Computed values

- B2 cobalt monosilicide (CoSi), +1% [001] uniaxial strain, lateral dimensions fixed: PBEsol+DMFT γ_el 6.736 mJ/(mol K²) [lab value: unstrained CoSi (P213): Sommerfeld coefficient = 1.3 mJ/(mol K²)]
- (10-10)-oriented hexagonal Zr3Ir2RhGa3 surface (P-62m), 6.2 Å thick: PBEsol+DMFT γ_el 24.390 mJ/(mol K²)